Computed values

formula & space group & theory & result \\
\hline
In2B5P7 & R3m & GGA-PBEsol & cell volume (hexagonal axes, 42 atoms) 613.2 Å³ \\
SnGeO4 & I41md & SevenNet-l3i5+D3(BJ) (machine-learned potential) & cell volume (24 atoms) 264.6 Å³ \\
Pb3SiGe4 & P-43m & GGA-PBE & cell volume (Z = 1) 241.2 Å³ \\
Ba2Mg4Pb3Sb & P-4m2 & GGA-PBEsol & cell volume (Z = 1) 295.9 Å³; volume per atom 29.59 Å³ \\
Ba3PbTa2O9 & P-3m1 & MACE-MPA-0 (machine-learned potential) & cell volume 247.1 Å³; number of atoms in the cell 15; volume per atom 16.47 Å³ \\
BaAu2Se2 & I4/mmm & GGA-PBE & cell volume (Z = 2) 251.4 Å³ \\
PtCu2Ga & P4/mmm & r2SCAN-L & cell volume 53.77 Å³; number of atoms in the cell 4 \\
Zn5OSe4 & I-4m2 & r2SCAN+D3(BJ) & cell volume (Z = 2) 393.6 Å³; volume per atom 19.68 Å³ \\
Mg5Cd2O7 & I4/mmm & SevenNet-0 (machine-learned potential) & cell volume (28 atoms) 310.1 Å³ \\
Zr4W4Re5 & C2/m & r²SCAN & cell volume 455.5 Å³; number of formula units Z 2 \\
Cs2NiBr5 & P4/mmm & GGA-PBEsol & cell volume (Z = 1) 281.1 Å³ \\
TiAu2 & P6/mmm & GGA-PBEsol & cell volume (Z = 1) 50.31 Å³ \\
AlGa2N3 & P-3m1 & r2SCAN+rVV10 & cell volume 183.4 Å³; number of atoms in the cell 12 \\
Pd5In & R32 & HSE & cell volume (hexagonal axes, 18 atoms) 281.9 Å³ \\
AcCuOS & P4/nmm & r²SCAN & cell volume 145.3 Å³; number of formula units Z 2 \\
InAl3Sb3As & P1 & r²SCAN & cell volume (16 atoms) 464.7 Å³ \\
AgAl4 & I4/m & SevenNet-0 (machine-learned potential) & cell volume 168.3 Å³; number of formula units Z 2 \\
B2O3 & I213 & GGA-PBE & cell volume (Z = 4) 329.6 Å³ \\
Ba2CdSbO6 & Fm-3m & r²SCAN & cell volume 594.8 Å³; number of formula units Z 4; volume per atom 14.87 Å³ \\
CsKBiAs & P212121 & r2SCAN+rVV10 & cell volume (Z = 4) 631.8 Å³ \\
Ta2Cr3Ga & R-3m & r²SCAN & cell volume (hexagonal axes, Z = 3) 250.6 Å³ \\
BiGaWO6 & P312 & r2SCAN+D3(BJ) & cell volume (Z = 1) 113.1 Å³ \\
PtRh3 & Pmm2 & DFT-LDA & cell volume 54.79 Å³; number of atoms in the cell 4 \\
LiCoO2 & P63mc & GGA-PBE & cell volume 66.46 Å³; number of atoms in the cell 8 \\
C4H8AgBF4S2 & P-1 & r2SCAN+rVV10 & cell volume (40 atoms) 429.6 Å³ \\
hexagonal La2O3 & P-3m1 & GGA-PBEsol & cell volume (Z = 1) 79.81 Å³ \\
NaCu2VS4 & P-42m & HSE & cell volume (Z = 1) 203.0 Å³; volume per atom 25.38 Å³ \\
Ba2SrSn3O9 & P4/mmm & GGA-PBEsol & cell volume 207.4 Å³; number of formula units Z 1; volume per atom 13.83 Å³ \\
Ca2AlAsO6 & P21/c & HSE & cell volume (Z = 2) 200.4 Å³ \\
2H-GaS & - & rev-vdW-DF2 & cell volume 175.8 Å³; number of atoms in the cell 8 \\
WC-type MoN & P-6m2 & DFT-LDA & cell volume (2 atoms) 19.51 Å³ \\
Hf9Ni11 & I4/m & GGA-PBEsol & cell volume (40 atoms) 604.6 Å³; volume per atom 15.12 Å³ \\